r2SCAN predicts that Y6Sc4InGaN12 [C2/m, #12] has a unit cell volume of 633.6 Å³, a number of formula units Z of 2 and a volume per atom of 13.20 Å³.
r2SCAN predicts that SnVO4 [Cmmm] has a unit cell volume (12 atoms) of 131.2 Å³.
r2SCAN gives Ti3TaMn8 [P3m1, #156] a volume of the conventional unit cell of 170.5 Å³, a number of formula units Z of 1 and a volume per atom of 14.21 Å³.
PET-OMAD-S (machine-learned potential) predicts that Be8Se7O [P3m1, #156] has a conventional cell volume of 246.2 Å³ and a number of formula units Z of 1.
PET-OMat-S (machine-learned potential) predicts that Mn3N2 (trimanganese dinitride) [I4/mmm, #139] (remark: not the ground state) has a volume of the conventional unit cell of 97.00 Å³ and a number of atoms in the cell of 10.
PBEsol gives MgGa2GeN4 [Pmm2, #25] a cell volume of 93.07 Å³ and a number of atoms in the cell of 8.
HSE06 gives BeBr2 [Ibam] a cell volume (12 atoms) of 423.4 Å³ and a volume per atom of 35.28 Å³.
r2SCAN+rVV10 predicts that (NH4)2Cu(C2O4)2 [P2_1/c, #14] has a conventional cell volume (46 atoms) of 421.4 Å³.
r2SCAN gives Rb2OsO2F4 [C2/m, #12] a volume of the unit cell of 294.8 Å³ and a number of formula units Z of 2.
PBE gives KNa2SbS4 [I-42m, #121] a unit-cell volume of 417.4 Å³ and a number of formula units Z of 2.
SevenNet-l3i5 (machine-learned potential) predicts that BaSrIrO4 [I4mm, #107] has a cell volume of 211.8 Å³ and a number of formula units Z of 2.
LDA predicts that stannite CZGeSe has a cell volume V (Z = 2) of 332.0 Å³ and a volume per atom of 20.75 Å³.
AM05 predicts that ordered SnS0.5Se0.5 [R-3m, #166] has a cell volume V (hexagonal axes) of 301.7 Å³ and a number of atoms in the cell of 12.
r2SCAN0 predicts that Li2BaCl4 [I422, #97] has a volume of the unit cell of 349.0 Å³ and a number of atoms in the cell of 14.
SCAN gives half-Heusler titanium nickel stannide a unit cell volume (Z = 4) of 202.8 Å³ and a volume per atom of 16.90 Å³.
PBEsol gives Ti2Si [I4/mcm] a cell volume of 181.4 Å³, a number of formula units Z of 4 and a volume per atom of 15.12 Å³.